Computed values

[r2SCAN meta-GGA] MgIn5S8 (F-43m): formation energy = -0.9 eV per atom
[r2SCAN meta-GGA] tetragonal Ga1 P1 Sr1 (P4/nmm): formation energy = -0.8 eV per atom
[r2SCAN meta-GGA] hexagonal Au1 Dy1 In1 (P-62m): formation energy = -0.9 eV per atom
[r2SCAN+rVV10] orthorhombic Ca1 Hg1 Sn1 (Pnma): formation energy = -0.6 eV per atom
[DFT (PBEsol)] V2PdSi2 (Immm): formation energy = -0.5 eV per atom
[r2SCAN+U] orthorhombic Fe2 O8 V3 (Cmc21): formation energy = -2.2 eV per atom
[r2SCAN meta-GGA] hexagonal Ge2 Si1 Ta3 V3 (P-62m): formation energy = -0.5 eV per atom
[r2SCAN meta-GGA] Ba2YIrO6 (Fm-3m): formation energy = -2.6 eV per atom
[PET-MAD-S 1.6 (machine-learned potential)] tetragonal Ga1 I5 K4 (I4): formation energy = -1.5 eV per atom
[r2SCANh] monoclinic As3 Hg1 P1 Si2 Zn1 (Pc): formation energy = -0.2 eV per atom
[r2SCAN+rVV10] monoclinic P1 S3 Te1 (P21/c): formation energy = -0.1 eV per atom
[PET-MAD-S 1.6 (machine-learned potential)] cubic Cu3 In1 (Fm-3m): formation energy = 0.0 eV per atom
[r2SCAN+rVV10] monoclinic K2 Li1 Te4 U1 (P2/m): formation energy = -1.1 eV per atom
[r2SCAN+U] tetragonal Co1 Cu1 In1 O4 (P4122): formation energy = -1.3 eV per atom
[r2SCAN meta-GGA] Tl3AsSe3 (R3m): formation energy = -0.4 eV per atom